Calculated properties

Task: estimate the r2SCAN+rVV10 shifted to the HSE06 gap result for C10H11ClN3O4P [P-1].
Answer: refractive index (589 nm, 35° from c) 1.52, refractive index n at 9° from [010] (λ = 589 nm) 1.82 and refractive index at 589 nm for light polarized at 39° to a 2.13

Task: estimate the r2SCAN shifted to the HSE06 gap result for F6TcTl2 [P-3m1, no. 164].
Answer: RI at 589 nm (polarization ⊥ c) 1.82 and refractive index for 589 nm light polarised parallel to the c-axis 1.79

Task: estimate the r2SCAN+U shifted to the HSE06 gap result for CCrK3O7P [P21/m, no. 11].
Answer: RI at 589 nm (along b) 1.56, refractive index at 589 nm for light polarized at 13° to a 1.61 and refractive index (589 nm, 15° from c) 1.62

Q: What does r2SCAN shifted to the HSE06 gap give for SSc2Se2 [C2/m, no. 12]?
A: The refractive index (589 nm, 19° from c) is 3.09, the RI at 589 nm (along b) is 3.16 and the refractive index at 589 nm for light polarized at 37° to a is 3.22.

Task: estimate the r2SCAN+U shifted to the HSE06 gap result for MnO7Rb2V2 [P42/mnm, no. 136].
Answer: RI at 589 nm (polarization ⊥ c) 1.86 and refractive index for 589 nm light polarised parallel to the c-axis 1.84

Q: What does r2SCAN+rVV10 shifted to the HSE06 gap give for BaSrGeSe4 [P21/m]?
A: The refractive index at 589 nm for light polarized at 29° to a is 2.49, the refractive index (589 nm, 11° from c) is 2.53 and the RI at 589 nm (along b) is 2.55.

Task: estimate the r2SCAN+rVV10 shifted to the HSE06 gap result for C22H32N2O11 [P1, no. 1].
Answer: refractive index n at 3° from [010] (λ = 589 nm) 1.62, refractive index at 589 nm for light polarized at 29° to a 1.68 and refractive index (589 nm, 24° from c) 1.72

Q: What does r2SCAN shifted to the HSE06 gap give for Li4O6SbY [C2, no. 5]?
A: The refractive index (589 nm, nearly ⊥ ab plane) is 1.79, the refractive index at 589 nm for light polarized at 4° to a is 1.83 and the RI at 589 nm (along b) is 1.84.

Task: estimate the r2SCAN shifted to the HSE06 gap with spin–orbit coupling result for Hg2SiTe4 [I-42m, no. 121].
Answer: RI at 589 nm (polarization ⊥ c) 3.79 and refractive index for 589 nm light polarised parallel to the c-axis 3.83

Q: What does r2SCAN+rVV10 shifted to the HSE06 gap give for K2NbBr4F2 [C2/m]?
A: The refractive index at 589 nm for light polarized at 8° to a is 1.71, the RI at 589 nm (along b) is 1.89 and the refractive index (589 nm, nearly ⊥ ab plane) is 1.90.

Task: estimate the r2SCAN+rVV10 shifted to the HSE06 gap result for BeTe2Zn [P3m1, no. 156].
Answer: RI at 589 nm (polarization ⊥ c) 2.81 and refractive index for 589 nm light polarised parallel to the c-axis 2.89

Q: What does r2SCAN+rVV10 shifted to the HSE06 gap give for BiLaSe3 [Pnma, no. 62]?
A: The n (E ∥ a, λ = 589 nm) is 4.34, the RI at 589 nm (along b) is 4.16 and the refractive index for 589 nm light polarised parallel to the c-axis is 4.33.

Q: What does r2SCAN+rVV10 shifted to the HSE06 gap give for CmH2Br [R-3m, no. 166]?
A: The RI at 589 nm (polarization ⊥ c) is 2.40 and the refractive index for 589 nm light polarised parallel to the c-axis is 2.26.

Task: estimate the r2SCAN shifted to the HSE06 gap result for BrGdO4W [P-1, no. 2].
Answer: refractive index n at 8° from [010] (λ = 589 nm) 1.93, refractive index at 589 nm for light polarized at 12° to a 2.01 and refractive index (589 nm, nearly ⊥ ab plane) 2.05

Q: What does r2SCAN+U shifted to the HSE06 gap give for Bi2MnNiO6 [C2/c, no. 15]?
A: The n (E ∥ a, λ = 589 nm) is 2.77, the RI at 589 nm (along b) is 2.84 and the refractive index n for 589 nm light polarised normal to (001) is 2.85.

Task: estimate the r2SCAN+rVV10 shifted to the HSE06 gap result for Cl6InNaPb [P-31c, no. 163].
Answer: RI at 589 nm (polarization ⊥ c) 1.94 and refractive index for 589 nm light polarised parallel to the c-axis 1.92

Q: What does r2SCAN shifted to the HSE06 gap give for AlKP [C2/m, no. 12]?
A: The refractive index n for 589 nm light polarised normal to (001) is 2.79, the RI at 589 nm (along b) is 3.00 and the n (E ∥ a, λ = 589 nm) is 3.38.

Task: estimate the r2SCAN+rVV10 shifted to the HSE06 gap result for Br6K2Pt [C2/m, no. 12].
Answer: refractive index (589 nm, nearly ⊥ ab plane) 2.34, RI at 589 nm (along b) 2.36 and refractive index at 589 nm for light polarized at 8° to a 2.37

Task: estimate the r2SCAN shifted to the HSE06 gap result for Ga2O14P4Sr [P-1, no. 2].
Answer: refractive index at 589 nm for light polarized at 26° to a 1.65, refractive index (589 nm, 37° from c) 1.66 and refractive index n at 36° from [010] (λ = 589 nm) 1.66

Q: What does r2SCAN shifted to the HSE06 gap give for Ba4Ge2MgN6 [Fddd, no. 70]?
A: The n (E ∥ a, λ = 589 nm) is 2.48, the RI at 589 nm (along b) is 2.43 and the refractive index for 589 nm light polarised parallel to the c-axis is 2.47.

Q: What does r2SCAN shifted to the HSE06 gap with spin–orbit coupling give for BiO8PRb2W [Ibca, no. 73]?
A: The n (E ∥ a, λ = 589 nm) is 1.84, the RI at 589 nm (along b) is 1.86 and the refractive index for 589 nm light polarised parallel to the c-axis is 1.82.

Q: What does r2SCAN shifted to the HSE06 gap give for Y3PO3 [C2/m]?
A: The refractive index at 589 nm for light polarized at 13° to a is 2.49, the refractive index (589 nm, 42° from c) is 2.61 and the RI at 589 nm (along b) is 3.20.

Task: estimate the r2SCAN shifted to the HSE06 gap result for F4La2Se [P42/mnm, no. 136].
Answer: RI at 589 nm (polarization ⊥ c) 2.04 and refractive index for 589 nm light polarised parallel to the c-axis 2.01

Task: estimate the DFT-PBEsol result for B3InNP3 [Pm, no. 6] (remark: doubtful).
Answer: refractive index at a wavelength of 589 nm 3.299 and k (589 nm) 1.495